DFT results

compound & symmetry & method & result \\
\hline
Ga₆Y₂Ba & P6/mmm, No. 191 & r2SCAN meta-GGA & shortest Ga–Ga distance 2.39 Å; minimum yttrium–gallium bond distance d_min 3.30 Å; minimum barium–gallium bond distance d_min 3.34 Å \\
Au₂Pd₅Y & I4/mmm, No. 139 & r2SCAN meta-GGA & minimum palladium–gold bond distance d_min 2.82 Å; shortest Pd–Pd distance 2.88 Å; minimum yttrium–palladium bond distance d_min 2.88 Å \\
CeTl₃Br₇ & Cm, No. 8 & r²SCAN+rVV10 & minimum cerium–bromine bond distance d_min 2.79 Å; minimum thallium–bromine bond distance d_min 3.07 Å \\
UAcRb₂Te₄ & P2/m, No. 10 & r²SCAN+rVV10 & minimum uranium–tellurium bond distance d_min 3.22 Å; minimum actinium–tellurium bond distance d_min 3.32 Å; minimum rubidium–tellurium bond distance d_min 3.62 Å \\
NaCs₂AsBr₆ & Fm3̄m, No. 225 & r²SCAN+rVV10 & minimum arsenic–bromine bond distance d_min 2.64 Å; minimum sodium–bromine bond distance d_min 2.85 Å; minimum cesium–bromine bond distance d_min 3.89 Å \\
C4H14Cl4HgN2 & P21/c & r²SCAN+rVV10 & minimum nitrogen–hydrogen bond distance d_min 1.03 Å; minimum hydrogen–carbon bond distance d_min 1.09 Å; minimum hydrogen–chlorine bond distance d_min 2.20 Å; minimum mercury–chlorine bond distance d_min 2.49 Å \\
Zn₆Au₄Ca & P6̄m2, No. 187 & r2SCAN meta-GGA & minimum gold–zinc bond distance d_min 2.56 Å; minimum calcium–gold bond distance d_min 3.26 Å \\
Ir₆RuLa₁₂ & R3̄, No. 148 & r2SCAN meta-GGA & minimum lanthanum–iridium bond distance d_min 2.79 Å; minimum lanthanum–ruthenium bond distance d_min 2.80 Å \\
SnPt₃ & P6₃/mmc, No. 194 & r2SCAN meta-GGA & shortest Pt–Pt distance 2.84 Å; minimum platinum–tin bond distance d_min 2.85 Å \\
C₁₅H₁₄Cl₂N₂O₂ & P1̄, No. 2 & r²SCAN+rVV10 & minimum hydrogen–nitrogen bond distance d_min 1.01 Å; minimum carbon–hydrogen bond distance d_min 1.08 Å; minimum carbon–oxygen bond distance d_min 1.23 Å; minimum carbon–nitrogen bond distance d_min 1.33 Å; shortest C–C distance 1.38 Å; minimum carbon–chlorine bond distance d_min 1.73 Å \\
Ca2Mg(BO3)2 & C2/m & r2SCAN meta-GGA & minimum boron–oxygen bond distance d_min 1.36 Å; minimum magnesium–oxygen bond distance d_min 2.06 Å; minimum calcium–oxygen bond distance d_min 2.44 Å \\
ZnBa₃Te₂O₉ & P3̄m1, No. 164 & r2SCAN meta-GGA & minimum tellurium–oxygen bond distance d_min 1.97 Å; minimum zinc–oxygen bond distance d_min 2.14 Å; minimum barium–oxygen bond distance d_min 2.91 Å \\
AuCuZr₂ & P4mm, No. 99 & r2SCAN meta-GGA & minimum copper–gold bond distance d_min 2.80 Å; minimum zirconium–copper bond distance d_min 2.82 Å; minimum zirconium–gold bond distance d_min 2.87 Å \\
MoNb₈Ti₂ & C2/m, No. 12 & r2SCAN meta-GGA & minimum niobium–molybdenum bond distance d_min 2.76 Å; shortest Nb–Nb distance 2.80 Å; minimum titanium–niobium bond distance d_min 2.81 Å \\
Pd₁₂FeV₃ & P4/mmm, No. 123 & r2SCAN meta-GGA & minimum vanadium–palladium bond distance d_min 2.70 Å; minimum iron–palladium bond distance d_min 2.73 Å; shortest Pd–Pd distance 2.73 Å \\
Al₂La₅Te₂ & Cmce, No. 64 & r²SCAN+rVV10 & shortest Al–Al distance 2.72 Å; minimum lanthanum–aluminum bond distance d_min 3.26 Å; minimum lanthanum–tellurium bond distance d_min 3.32 Å \\
skutterudite Os₄EuSb₁₂ & - & r²SCAN+rVV10 & minimum osmium–antimony bond distance d_min 2.63 Å; minimum europium–antimony bond distance d_min 3.50 Å \\
IrFe₂W & I4̄m2, No. 119 & r2SCAN meta-GGA & minimum iron–iridium bond distance d_min 2.63 Å; minimum tungsten–iron bond distance d_min 2.63 Å \\
TaLa₂N₃ & C2/c, No. 15 & r2SCAN meta-GGA & minimum tantalum–nitrogen bond distance d_min 1.98 Å; minimum lanthanum–nitrogen bond distance d_min 2.52 Å \\
Ta₂InSe₂S₂ & Imm2, No. 44 & r2SCAN meta-GGA & minimum tantalum–sulfur bond distance d_min 2.44 Å; minimum tantalum–selenium bond distance d_min 2.60 Å; minimum indium–selenium bond distance d_min 3.15 Å \\
AgPt₈Y₃ & R3m, No. 160 & r2SCAN meta-GGA & shortest Pt–Pt distance 2.66 Å; minimum yttrium–platinum bond distance d_min 3.00 Å; minimum platinum–silver bond distance d_min 3.07 Å \\
Ga₄Pd₂Ca₃ & C2/m, No. 12 & r2SCAN meta-GGA & minimum palladium–gallium bond distance d_min 2.49 Å; minimum calcium–gallium bond distance d_min 3.10 Å \\
PtIr₇Rh₂ & P1̄, No. 2 & r2SCAN meta-GGA & shortest Ir–Ir distance 2.69 Å; minimum rhodium–iridium bond distance d_min 2.69 Å; minimum iridium–platinum bond distance d_min 2.72 Å \\
MnLiCsI₄ & P2₁/m, No. 11 & r²SCAN+U+rVV10 & minimum manganese–iodine bond distance d_min 2.68 Å; minimum lithium–iodine bond distance d_min 2.76 Å; minimum cesium–iodine bond distance d_min 3.78 Å \\